Computed values

Within r2SCAN+rVV10, orthorhombic Ba3P4 (space group Fdd2) is found to have an energy above the hull (EAH) of 0.0 meV atom⁻¹, a cohesive energy of the solid of 4.17 eV/atom and a crystallographic density D_x of 4.26 g/cm³.